{"formula": "ErSeI", "sg": "Pmmn", "xc": "HSE06+D3(BJ)", "remark": "not the ground state", "total spin moment [μB/formula unit]": 3.0}
{"formula": "MgTl2FeF6", "sg": "Cmmm", "xc": "PBE+U", "remark": "another spin order may be lower", "total spin moment [μB/formula unit]": 4.0}
{"formula": "Cu3Au-type MnNi3", "xc": "DFT-PBE", "total spin moment [μB/formula unit]": 4.88}
{"formula": "Lu2CdSe4", "sg": "Fd-3m", "xc": "DFT-r2SCAN", "total spin moment [μB/formula unit]": 0.00}
{"formula": "LiTiIn2", "sg": "P4/mmm", "xc": "DFT-r2SCAN", "remark": "the magnetic order is undecided", "total spin moment [μB/formula unit]": 0.43}
{"formula": "Cs3Cu2AlMo4O16", "sg": "I-42d", "xc": "r²SCAN+U", "total spin moment [μB/formula unit]": 0.00}
{"formula": "WReIrB6", "sg": "Cm", "xc": "DFT-r2SCAN", "total spin moment [μB/formula unit]": 0.00}
{"formula": "CoPtPdNi", "sg": "Pmmm", "xc": "DFT-PBE", "remark": "another spin order may be lower", "total spin moment [μB/formula unit]": 3.56}
{"formula": "MnSc7W12O48", "sg": "P1", "xc": "PBE0", "remark": "the magnetic order is undecided", "total spin moment [μB/formula unit]": 4.00}
{"formula": "UB2", "sg": "P6/mmm", "xc": "DFT-PBEsol", "total spin moment [μB/formula unit]": 0.00}
{"formula": "Cr3NiAs4", "sg": "P-3m1", "xc": "DFT (LDA)", "remark": "another spin order may be lower", "total spin moment [μB/formula unit]": 8.27}
{"formula": "Ta6Ni16Ge7C", "sg": "Fm-3m", "xc": "DFT-r2SCAN", "remark": "the magnetic order is undecided", "total spin moment [μB/formula unit]": 1.08}